DFT results

SeBr2Cl3F6 [C2/m] was studied in r2SCAN+rVV10, where its colour CIELAB (L*) equals 60, its colour CIELAB (a*) equals 5, its colour CIELAB (b*) equals 3 and its colour CIELAB (C*) equals 5.
Within r2SCAN meta-GGA, orthorhombic SrCuGa2 [Cmcm] is found to have a width of hyperbolic range of 0.00 eV and a mean interband ε2 from 800 to 2500 nm of 23.
Within r2SCAN meta-GGA, monoclinic Ca2Cu2US5 [C2/m] is found to have a mean Bader basin volume (Ca) of 13.9 Å³, a mean Bader basin volume (Cu) of 13.1 Å³, a mean Bader basin volume (U) of 19.0 Å³ and a mean Bader basin volume (S) of 26.7 Å³.
Within r2SCAN meta-GGA, hexagonal Zr2Co3Cu [P63/mmc] is found to have a field gradient Vzz (Zr) of -1.35 ×10²¹ V/m², a field gradient's asymmetry (Zr) of 0.00, a quadrupole coupling size (Zr) of 5.76 MHz, a highest NQR line (Zr) of 1.73 MHz, a field gradient Vzz (Co) of 1.55 ×10²¹ V/m² and a field gradient's asymmetry (Co) of 0.08.
monoclinic HfSnO4 [C2/c] (+0.75% biaxial strain in the (100) plane) was studied in r2SCAN meta-GGA, where its calculated band gap equals 3.77 eV.
CdThF6 [Fm-3m] was studied in r2SCAN meta-GGA, where its energy of formation equals -3.60 eV/atom.
MgNiTh2N4 [Pmm2] (+1.5% shear strain between [001] and [100]) was studied in HSE12s (remark: doubtful), where its calculated band gap equals 1.72 eV.
LaIrAsO [P4/nmm] was studied in MACE-MPA-0 (machine-learned potential), where its lowest optical phonon at the zone centre (negative if imaginary) equals 53.45 cm⁻¹.
The (112) surface of La2Pt4CuSi3 [P-4m2] (ending in PtSi over La2Pt2CuSi) was studied in r2SCAN meta-GGA, where its outer atoms move out from slab middle (Pt) equals -0.33 Å and its outer atoms move out from slab middle (Si) equals -0.26 Å.
Within r2SCAN meta-GGA, tetragonal Na5Pr4Ge4O16F [I-4] is found to have an electron Frohlich coupling of 2.82, an electron polaron binding of 144 meV, an electron polaron mass of 0.83 m_e and a mean longitudinal polar phonon of 49 meV.
trigonal TiMoTe3F [P3m1] was studied in GW (G₀W₀@r2SCAN), where its distance between the two spins' valence tops equals 0.09 eV, its distance between the two spins' conduction bottoms equals 0.33 eV, its quasiparticle weight at valence top equals 0.66 and its quasiparticle weight at conduction bottom equals 0.69.
trigonal RbCu3O2 [P-3m1] was studied in r2SCAN meta-GGA, where its electron mass (in the ab plane) equals 1.0 m_e and its electron mass (along c) equals 3.5 m_e.
Within r2SCAN with the coupling to phonons, orthorhombic TiAlGe [Cmcm] is found to have a Sommerfeld coefficient γ in r2SCAN, with any correction for spin-orbit coupling of 3.56 mJ/(mol K²).
Within HSE06 hybrid DFT, Co migration by the interstitial mechanism in GaAs [F-43m] (zinc-blende, charge +1, unpaired electrons: 2) (remark: The search reached its limit of time before it had tried every likely hop, so a lower path is likelier than usual) is found to have a migration barrier (in all three dimensions) of 0.60 eV.
Within r2SCAN+U and HSE06, hexagonal MnScO3 is found to have an elastic constant (C11) of 252 GPa, an elastic constant (C12) of 156 GPa, an elastic constant (C13) of 128 GPa, an elastic constant (C33) of 386 GPa and an elastic constant (C44) of 108 GPa.
rhombohedral Ba2MgGa [R3m] was studied in r2SCAN+rVV10, where its net moment equals 0.00 μB/atom.